Calculated properties

Calculations on Cs2Au2Cd (No. 71) with r²SCAN+rVV10 yield a total magnetic moment of 0.00 μB/formula unit.

With r2SCAN, we obtain for LuMg4Ga2 (Cmmm) a net moment per formula unit of 0.00 μB.

Calculations on CrAu3 (No. 139) with mBEEF yield a net magnetic moment of 0.00 μB/formula unit.

With HSE06, we obtain for BaCaIn4Se8 (Fddd) a total spin moment of 0.00 μB/formula unit.

Calculations on MgNiO2 (No. 12) with PBE (remark: doubtful) yield a total spin moment per formula unit of 0.67 μB.

Calculations on O3-type Na3BiNi2O6 with PBE+U (remark: other calculations of this phase find no net moment) yield a total spin moment of 4.00 μB per formula unit.

Calculations on Ca2HgN (No. 63) with r2SCAN yield a total spin moment per formula unit of 0.00 μB.

Calculations on NaCl-type uranium nitride with AM05 yield a net moment m per formula unit of 0.95 μB.

With r²SCAN+rVV10, we obtain for Bi2GeSe4 (No. 160) a magnetic moment of 0.00 μB/formula unit.

Calculations on CNCl3 (No. 62) with r²SCAN+rVV10 yield a total magnetic moment of 0.00 μB per formula unit.

Calculations on Ta3MoS8 (No. 194) with r²SCAN+rVV10 (remark: the magnetic order is undecided) yield a net magnetic moment of 0.00 μB per formula unit.

With r2SCAN, we obtain for Li2EuS2 (No. 164) (remark: the magnetic order is undecided) a total spin moment of 7.0 μB per formula unit.

With r2SCAN, we obtain for LaMnCoC2 (No. 119) a magnetic moment per formula unit of 0.00 μB.

With r2SCAN, we obtain for Fe2Rh3Pt2Ni (Pmm2) (remark: another spin order may be lower) a magnetic moment of 10.01 μB/formula unit.

With BEEF-vdW, we obtain for GdNi2Ge2 (No. 139) (remark: other calculations of this phase find no net moment) a magnetic moment of 7.12 μB/formula unit.

Calculations on CoNi3Mn4 (Im-3m) with AM05 yield a total spin moment per formula unit of 18.04 μB.

With vdW-DF-cx, we obtain for Sb4(CO4)(PO4)3 (Cm) a magnetic moment of 0.00 μB per formula unit.

Calculations on TlLaTeSe (No. 216) with r2SCAN yield a magnetic moment of 0.00 μB per formula unit.

With r2SCAN, we obtain for PbTcO4 (No. 14) a net moment per formula unit of 1.00 μB.

Calculations on VRuPt2 (P4/mmm) with AM05 yield a total spin moment per formula unit of 0.24 μB.

Calculations on RhCo3 (No. 166) with r2SCAN (remark: another spin order may be lower) yield a net moment m per formula unit of 6.45 μB.

Calculations on Ni2InSb3O8 (No. 40) with PBE+U yield a magnetic moment of 0.00 μB per formula unit.

Calculations on KInO2 (No. 166) with r2SCAN yield a total magnetic moment per formula unit of 0.00 μB.

Calculations on Ba3BiO5 (Cm) with r²SCAN+rVV10 yield a net moment of 0.00 μB/formula unit.